According to PBE, NiAs-type ILa has a volume of the unit cell of 134.7 Å³, a number of atoms in the cell of 4 and a volume per atom of 33.68 Å³. At the r2SCAN level, PrRh3B2 (P6/mmm, hexagonal) shows a conventional cell volume (Z = 1) of 81.30 Å³ and a volume per atom of 13.55 Å³. According to HSE06+D3, HS$_2$Y (No. 31) has a volume of the unit cell (8 atoms) of 175.1 Å³. According to r2SCAN, H$_4$Mg$_2$O$_{10}$Pt$_2$Sn (No. 148) has a unit-cell volume (hexagonal axes) of 2425 Å³ and a number of atoms in the cell of 171. According to r2SCAN+rVV10, Ni$_4$Sn$_2$Sr (No. 140) has a conventional cell volume (Z = 4) of 468.4 Å³. At the PET-MAD-S 1.6 (machine-learned potential) level, Ca$_2$GeSi$_3$Zn$_4$ (No. 38) shows a cell volume (20 atoms) of 363.0 Å³ and a volume per atom of 18.15 Å³. At the HSEsol level, B$_3$Cd$_4$O$_{10}$Y (No. 8) shows a unit cell volume of 416.9 Å³ and a number of atoms in the cell of 36. At the PBEsol level, CoPt3 (Pm-3m) shows a unit cell volume (Z = 1) of 56.05 Å³. According to PBEsol, GaIn$_2$N$_4$Sc (No. 156) has a cell volume V of 113.2 Å³ and a number of formula units Z of 1. At the PBE level, BiF$_3$ (No. 148) shows a cell volume (hexagonal axes) of 1082 Å³ and a number of atoms in the cell of 24. According to PBEsol, WIr5 (Amm2) has a conventional cell volume (Z = 2) of 171.6 Å³ and a volume per atom of 14.30 Å³. According to PBEsol, rock salt AlSb (No. 225) has a unit cell volume of 185.2 Å³, a number of atoms in the cell of 8 and a volume per atom of 23.15 Å³. According to PBE, PbZrO3 (Amm2) has a unit cell volume of 151.3 Å³ and a number of atoms in the cell of 10. According to PET-OMat-S (machine-learned potential), C$_3$Ge$_3$Si$_2$ (No. 160) has a cell volume V (hexagonal axes, Z = 3) of 336.1 Å³ and a volume per atom of 14.00 Å³. According to r2SCAN+rVV10, CdMg$_4$O$_7$Zn$_2$ (No. 12) has a unit cell volume (28 atoms) of 278.9 Å³. According to r2SCAN, CoPtCu5 (R3m) has a cell volume V (hexagonal axes) of 255.9 Å³ and a number of atoms in the cell of 21. According to PBE+D3, chalcopyrite InLiTe$_2$ has a conventional cell volume (Z = 4) of 518.8 Å³. At the r2SCAN+D3(BJ) level, TlHTe (P-1) shows a unit cell volume of 179.3 Å³ and a number of atoms in the cell of 6. At the r2SCAN level, RhTaTi$_2$ (No. 123) shows a cell volume V (Z = 1) of 64.00 Å³. According to LAK, Pt$_7$W (No. 139) has a cell volume (Z = 2) of 256.4 Å³. At the PBEsol level, tetragonal BMo$_2$ (No. 140) shows a unit cell volume (Z = 4) of 143.1 Å³. At the r2SCAN level, LaNiY$_6$ (No. 164) shows a unit-cell volume of 251.5 Å³ and a number of atoms in the cell of 8. According to r2SCAN, Ca$_3$Ni$_2$ (No. 12) has a unit cell volume of 494.6 Å³, a number of atoms in the cell of 20 and a volume per atom of 24.73 Å³. At the PBEsol level, PdS2 (Pnnm) shows a unit cell volume (6 atoms) of 103.1 Å³. At the r2SCAN+U+rVV10 level, F$_6$FeSn$_2$ (No. 2) shows a unit cell volume of 131.1 Å³ and a number of atoms in the cell of 9. At the PBEsol level, CsNO2 (Cm) shows a conventional cell volume of 190.7 Å³, a number of atoms in the cell of 8 and a volume per atom of 23.84 Å³. At the r2SCAN+rVV10 level, gamma-I$_4$Pt shows a conventional cell volume (Z = 8) of 1432 Å³. At the PET-OMat-S (machine-learned potential) level, H$_6$LiPbTi (No. 216) shows a cell volume V of 419.8 Å³ and a number of atoms in the cell of 36. At the SCAN level, AgReS$_4$ (No. 141) shows a volume of the conventional unit cell of 612.8 Å³, a number of formula units Z of 4 and a volume per atom of 25.53 Å³. According to r2SCAN, N$_3$PTh$_3$ (No. 148) has a unit cell volume (hexagonal axes, Z = 6) of 889.1 Å³. According to r2SCAN+D4, SeZn has a conventional cell volume (8 atoms) of 179.8 Å³. According to r2SCAN+rVV10, AlF$_3$ (No. 221) has a volume of the unit cell (Z = 1) of 46.20 Å³.